DFT results

## BrF5 (Cmc21)
r2SCAN+rVV10 results
electron mass (along c): 1.3 m_e
electron mass (along a): 7.2 m_e
electron mass (along b): 23 m_e

## NaTl2RhF6 (Fm-3m, No. 225)
DFT (r2SCAN) results
calculated least direct gap: 2.40 eV
calculated band gap with spin-orbit coupling: 2.24 eV

## Sc2MgCoC (P4/mmm, No. 123)
DFT (r2SCAN) results
states at the Fermi level: 0.41 per eV per atom

## C11H11N3O2 (P-1)
r2SCAN+rVV10 results
energy above hull: 351 meV/atom
cohesive energy: 4.86 eV/atom
density: 1.44 g/cm³

## D019 Ti3Al(0001) deposited on cubic BaTe(100)
r2SCAN+rVV10 results
shortest distance across: 2.76 Å
interface dipole: 1.72 eV

## CaGeO3 wollastonite (P-1), N on O's site, site 2i at 0.26 0.32 0.27
r2SCAN with HSE06 band edges results
emission width at 300 K (hole capture at charge -1): 0.68 eV

## Co(Cd) alloy at 700 K
DFT (r2SCAN) results
free energy of segregation to grain boundaries: -0.892 eV
segregation energy at the deepest site: -1.333 eV
volume added per dissolved atom: 8.011 Å³

## TiNi2Si6 (Immm, No. 71), +2% biaxial strain in the (010) plane
DFT-PBEsol results
density of states within about 0.2 eV of the Fermi level: 0.473 states/eV per atom
energy relative to the unstrained cell: 5.306 meV/atom
mean in-plane stress, positive in tension: 2.831 GPa

## (001) Ti4C2Bi3 surface (Immm, No. 71)
r2SCAN+rVV10 results
remark: perhaps lowered by a distortion
surface energy: 0.3 J/m²

## rhombohedral Al4C3
DFT (r2SCAN) results
compliances at 0 K (S11 + S12): 2.28 1/TPa
compliances at 0 K (S13): -0.32 1/TPa
compliances at 0 K (S33): 2.74 1/TPa

## Pt(111) in contact with YF3(010) (β-YF3 type)
r2SCAN+rVV10 results
remark: this method failed a lab check: a work of adhesion's change between two substrates
work of separation: 0.45 J/m²
work of adhesion (at most twice the metal's surface energy): 0.45 J/m²
contact angle: 142 degrees

## NbW2B (Cmcm, No. 63)
DFT-PBEsol results
shear modulus: 175 GPa
Young's modulus: 439 GPa